{"compound": "C dopant on the interfacial N site of the ZrB2(0001)/GaN(0001) contact", "system": "2.85 x 10^14 cm^-2", "method": "r²SCAN", "remark": "the reference site may not be converged; a lone dopant may differ; an idealized interface; this method failed its lab check on Si and Ge", "segregation energy (from the interior of GaN) [eV]": -1.06}